Simulation summary

## NiGe [C2/m, No. 12]
r²SCAN results
elastic constant C46: -11.3 GPa

## Sr3CoScO6 [R-3c, No. 167], at 600 K
r2SCAN+U results
median speed of heat-carrying phonons along the highest-κ direction: 3.0 km/s
κ-weighted median phonon lifetime for transport along the most conductive direction: 1.7 ps